Computed values

crystal  symmetry  theory  strongest Raman line [cm-1]  strongest Raman line percent of area  strongest Raman line efficiency [×10⁻⁹ per cm per sr]  total Raman efficiency [×10⁻⁹ per cm per sr]  mean electronic permittivity
Na2ZnGe2Se6  I4/mcm  r2SCAN+rVV10 and r2SCAN  212  48  6500  14000  5.78